rhombohedral lithium metaarsenite in R-3m, rhombohedral; DFT-PBE; cell volume (hexagonal axes) 130.3 Å³; number of formula units Z 3; volume per atom 10.86 Å³
tetragonal LiYSnBi in P4/nmm, tetragonal; DFT (r2SCAN); unit cell volume (Z = 2) 201.9 Å³
orthorhombic CoNi5 in Cmmm, orthorhombic; PET-OMat-S (machine-learned potential); unit cell volume (Z = 2) 129.3 Å³
TaMo2S2Se4 in P3m1; rev-vdW-DF2; cell volume 185.5 Å³; number of formula units Z 1; volume per atom 20.61 Å³
orthorhombic La2AgCu in Pmn21, orthorhombic; SevenNet-0 (machine-learned potential) (remark: doubtful: it relaxed to a cell whose proportions differ from the given one's by over 8%); cell volume V (8 atoms) 217.5 Å³; volume per atom 27.19 Å³
In2Ga3N5 in I-4m2; DFT-PBEsol; conventional cell volume 258.1 Å³; number of formula units Z 2
triclinic Ta3PoI5 in P-1, triclinic; r2SCAN+rVV10; cell volume V (Z = 2) 585.2 Å³
rhombohedral Fe5Co2Pt in R3m, rhombohedral; CHGNet 0.3.0 (machine-learned potential); cell volume (hexagonal axes) 290.8 Å³; number of formula units Z 3
orthorhombic ScNb2VB4 in Amm2, orthorhombic; DFT-PBE; unit cell volume 179.3 Å³; number of atoms in the cell 16; volume per atom 11.21 Å³
rhombohedral K5CuP2 in R-3m, rhombohedral; DFT-PBEsol; conventional cell volume (hexagonal axes, 24 atoms) 678.6 Å³
tetragonal manganese aluminum in P4/mmm, tetragonal; DFT (LDA); unit cell volume 24.55 Å³; number of atoms in the cell 2
CsCl-type AuZn; PET-OMat-S (machine-learned potential); cell volume V (Z = 1) 32.33 Å³
monoclinic BaSi4O9 in C2, monoclinic; HISS; unit cell volume 314.0 Å³; number of formula units Z 2
cubic Hf2Co21B6 in Fm-3m, cubic; DFT-PBE; cell volume 1172 Å³; number of atoms in the cell 116
monoclinic MgPb2Sn3Te6 in C2/m, monoclinic; DFT (r2SCAN); unit cell volume 778.8 Å³; number of atoms in the cell 24
trigonal Pd2AgSn2 in P-3m1, trigonal; DFT (r2SCAN); volume of the unit cell 98.33 Å³; number of formula units Z 1
gamma-H2CdO2; DFT (LDA); volume of the unit cell (Z = 4) 187.4 Å³
Mg4La in I4/m; DFT (r2SCAN); unit cell volume (10 atoms) 263.0 Å³
Li in Im-3m; PET-OMAD-S (machine-learned potential); unit cell volume 40.47 Å³; number of atoms in the cell 2
monoclinic FeSnP2O8 in P21/m, monoclinic; PBE+U; unit-cell volume 307.0 Å³; number of atoms in the cell 24; volume per atom 12.79 Å³
CuPt-ordered GaAlAs2; mBEEF; unit cell volume (hexagonal axes) 274.2 Å³; number of formula units Z 3; volume per atom 22.85 Å³
delafossite AgRhO2 in R-3m, rhombohedral; SCAN; unit cell volume (hexagonal axes, Z = 3) 152.2 Å³
GaSb in Cmc21; DFT (r2SCAN); cell volume 230.5 Å³; number of formula units Z 4
monoclinic Cs3Rb3H3BrCl2 in Cm, monoclinic; AM05; cell volume V 878.3 Å³; number of formula units Z 2